Computed values

We ran r²SCAN on Y2NiAg (Amm2) and found that its energy above hull (E_hull) is 58 meV atom⁻¹, its atomization energy per atom is 4.23 eV atom⁻¹, its electronic density of states at the Fermi level N(EF) is 0.59 per eV per atom, its Sommerfeld parameter γ from the bare DOS at EF is 5.52 mJ/(mol K²) and its volumetric mass density is 6.39 g/cm3. When Ag3Te2S (Cmcm, orthorhombic) is calculated with r2SCAN+rVV10, the energy above hull (E_hull) is 53 meV atom⁻¹, the atomization energy per atom is 2.96 eV atom⁻¹, the electronic density of states at the Fermi level N(EF) is 0.29 per eV per atom, the Sommerfeld parameter γ from the bare DOS at EF is 4.08 mJ/(mol K²), the volumetric mass density is 6.40 g/cm3 and the formation enthalpy with spin-orbit coupling is -0.021 eV atom⁻¹.